{"compound": "CdI2-type tin diselenide", "system": "2D form, 3 layers", "method": "PET-OMat-S+D3(BJ) (machine-learned potential)", "cleavage energy [J/m2]": 0.39}
{"compound": "2H-tungsten disulfide", "space_group": "P6₃/mmc", "system": "2D form, 2 layers", "method": "LDA", "cleavage energy [J/m2]": 0.30}